DFT results

formula & space group & functional & coefficient of the k-linear term in the conduction-band-edge spin splitting calculated with r2SCAN [eV Å] & relative weight of the Rashba component in the r2SCAN conduction-band-edge spin texture [%] & valley splitting at the valence band maximum (r2SCAN) [meV] \\
\hline
Sc1 Si1 Te3 & P$\bar{3}$1m & r2SCAN with spin-orbit coupling & 0.00 & 0.00 & 0.000 \\